{"formula": "Ti3Cr2N5", "sg": "Immm", "xc": "DFT-PBEsol", "remark": "another spin order may be lower", "net magnetic moment [μB per formula unit]": 4.09}